Computed values

With DFT-r2SCAN, we obtain for B1 lead sulfide a conventional cell volume (8 atoms) of 211.9 Å³ and a volume per atom of 26.49 Å³.
Calculations on SnZn2CaSi (I-4m2, tetragonal) with GAM yield a conventional cell volume of 209.3 Å³ and a number of atoms in the cell of 10.
With MACE-MPA-0 (machine-learned potential), we obtain for AgYSe2 (C2/m, monoclinic) a conventional cell volume (Z = 4) of 431.9 Å³.
With PET-MAD-S 1.6 (machine-learned potential), we obtain for InZnCa4 (P4/mmm, tetragonal) a conventional cell volume (Z = 1) of 190.8 Å³.